Simulation summary

## ScSnSe3 (scandium tin selenide) [Cmc21]
r²SCAN+rVV10 results
volume of the unit cell: 517.0 Å³
number of formula units Z: 4

## PdAuO2 [C2/m]
DFT (r2SCAN) results
unit cell volume: 108.6 Å³
number of atoms in the cell: 8
volume per atom: 13.57 Å³

## ilmenite-type VCuO3 [R-3]
r²SCAN+U results
volume of the unit cell (hexagonal axes): 296.1 Å³
number of atoms in the cell: 30

## CaPd4In6 intermetallic [I-42m]
DFT (r2SCAN) results
volume of the unit cell: 486.9 Å³
number of formula units Z: 2
volume per atom: 22.13 Å³

## ScInAlN3 (scandium indium aluminum nitride) [C2/m]
PET-OMat-S+D3(BJ) (machine-learned potential) results
cell volume: 256.5 Å³
number of atoms in the cell: 24
volume per atom: 10.69 Å³

## ZnLuPO [R-3m]
DFT (r2SCAN) results
unit cell volume (hexagonal axes): 377.5 Å³
number of formula units Z: 6

## Li7Au2N3 (lithium gold nitride) [R-3m]
PET-MAD-S 1.6 (machine-learned potential) results
unit-cell volume (hexagonal axes, Z = 3): 415.6 Å³
volume per atom: 11.54 Å³

## W3ZrS7Se [P3m1]
DFT (LDA) results
unit cell volume (Z = 1): 212.0 Å³

## Nb2Cr3Mo4 intermetallic [P-3m1]
MACE-MPA-0 (machine-learned potential) results
volume of the conventional unit cell: 135.0 Å³
number of formula units Z: 1

## HfZrMo4N6 (hafnium zirconium molybdenum nitride) [P3m1]
DFT (PBE) results
unit cell volume: 128.8 Å³
number of atoms in the cell: 12

## SrRu2Ge2 (strontium ruthenium germanide) [Fddd]
r²SCAN+SOC results
volume of the conventional unit cell (Z = 8): 820.3 Å³

## RhPt [I41/amd]
DFT (r2SCAN) results
conventional cell volume: 116.0 Å³
number of formula units Z: 4

## Cu2VO7As [Cm]
r²SCAN+U+rVV10 results
unit-cell volume: 269.3 Å³
number of formula units Z: 2

## hafnium(III) nitride (HfN) [P-6m2]
DFT (PBE) results
conventional cell volume: 24.04 Å³
number of formula units Z: 1

## HfTiCN [P4/mmm]
MACE-MPA-0 (machine-learned potential) results
unit cell volume: 44.07 Å³
number of formula units Z: 1

## SnZrSi2O8 [I-4]
DFT (PBEsol) results
conventional cell volume: 235.2 Å³
number of atoms in the cell: 24